Computed values

With DFT (LDA), we obtain for Ti3MoSi8 [No. 38] a cell volume (24 atoms) of 325.0 Å³.

With DFT (PBEsol), we obtain for CdHgSTe [P3m1] a unit cell volume of 118.8 Å³ and a number of formula units Z of 1.

With DFT (PBEsol), we obtain for InPtAl5 [P4/mmm] a volume of the unit cell of 126.3 Å³ and a number of formula units Z of 1.

Calculations on Nb2Ir3 [Immm] with DFT (r2SCAN) yield a unit cell volume of 156.1 Å³ and a number of formula units Z of 2.

Calculations on RbOsCl6 [No. 166] with r²SCAN+rVV10 yield a volume of the unit cell (hexagonal axes) of 642.0 Å³ and a number of atoms in the cell of 24.

Calculations on TaW2Mo [No. 12] with hybrid DFT (HSE06) yield a volume of the unit cell (8 atoms) of 129.2 Å³.

Calculations on Ba12Pt5Ag [C2/m] with r²SCAN+rVV10 yield a unit-cell volume (Z = 2) of 1635 Å³.

With DFT (r2SCAN), we obtain for Na2SiH6 [No. 164] a unit-cell volume (Z = 1) of 84.60 Å³ and a volume per atom of 9.400 Å³.

With DFT (PBE), we obtain for NaSmSe2 [Fd-3m] a cell volume V (Z = 16) of 1729 Å³.

With DFT (r2SCAN), we obtain for Ir3Zn8 [No. 12] a unit cell volume of 299.6 Å³ and a number of atoms in the cell of 22.

With DFT (r2SCAN), we obtain for AgPdCl2F4 [No. 2] a unit cell volume of 127.8 Å³, a number of atoms in the cell of 8 and a volume per atom of 15.98 Å³.

With WC, we obtain for Y2SiS [No. 166] a conventional cell volume (hexagonal axes) of 267.5 Å³ and a number of atoms in the cell of 12.

Calculations on HfZrN2O [No. 107] with MS0 yield a cell volume (Z = 2) of 173.7 Å³.

With DFT (PBEsol), we obtain for AuInO2 [No. 194] a unit cell volume (Z = 2) of 117.3 Å³ and a volume per atom of 14.67 Å³.

With r²SCAN+rVV10, we obtain for Mg2TeSe [No. 115] a cell volume V of 117.9 Å³, a number of atoms in the cell of 4 and a volume per atom of 29.47 Å³.

Calculations on MgBeSi2P4 [No. 82] with hybrid DFT (HSE06) yield a cell volume V of 298.9 Å³, a number of formula units Z of 2 and a volume per atom of 18.68 Å³.

Calculations on Th2OsBr2 [No. 166] with r²SCAN+rVV10 yield a unit cell volume (hexagonal axes) of 450.3 Å³ and a number of atoms in the cell of 15.

With DFT (PBEsol), we obtain for Lu2CN2O2 [No. 164] a unit cell volume (7 atoms) of 90.93 Å³.

With DFT (r2SCAN), we obtain for Ta5Nb3Co [No. 44] a unit cell volume of 308.0 Å³ and a number of formula units Z of 2.

With DFT (r2SCAN), we obtain for RbInGeCl6 [No. 2] a unit cell volume (18 atoms) of 528.5 Å³ and a volume per atom of 29.36 Å³.

With PBEsol+U+SOC, we obtain for CdZn3STe3 [No. 160] a unit cell volume (hexagonal axes) of 652.3 Å³ and a number of atoms in the cell of 24.

With hybrid DFT (HSE06), we obtain for Bi(TeO3)I [No. 14] a cell volume V (24 atoms) of 541.0 Å³.

With DFT (r2SCAN), we obtain for SnB6 [R-3m] a volume of the unit cell (hexagonal axes, 42 atoms) of 504.8 Å³.

With DFT (r2SCAN), we obtain for La3Tl2 [No. 136] a cell volume of 671.6 Å³ and a number of atoms in the cell of 20.

Calculations on Sn2GeSi [No. 115] with GFN1-xTB (tight binding) yield a unit-cell volume of 111.7 Å³ and a number of formula units Z of 1.

Calculations on AlSbO4 [No. 152] with PET-MAD-S 1.6 (machine-learned potential) yield a cell volume of 279.5 Å³ and a number of atoms in the cell of 18.

Calculations on HfTiZrS3Se3 [No. 146] with PET-OMat-S+D3(BJ) (machine-learned potential) yield a unit-cell volume (hexagonal axes) of 591.3 Å³ and a number of formula units Z of 3.

With DFT (LDA), we obtain for Ru2Al3 [No. 139] a unit cell volume (Z = 2) of 131.6 Å³.

With WC, we obtain for AgAu2PSe4 [No. 121] a unit cell volume (Z = 2) of 388.7 Å³.

With PET-OMat-S (machine-learned potential), we obtain for W7Ta [No. 115] a cell volume of 133.3 Å³ and a number of atoms in the cell of 8.

Calculations on BaCa4Cd [No. 123] with AM05 yield a cell volume V (6 atoms) of 224.0 Å³.

With PET-OMat-S (machine-learned potential), we obtain for CrMoP2 [No. 164] a conventional cell volume of 54.05 Å³ and a number of formula units Z of 1.